Computed values

Pd2HfMg (space group Fm-3m, no. 225); HSE06; cell volume 273.2 Å³; number of atoms in the cell 16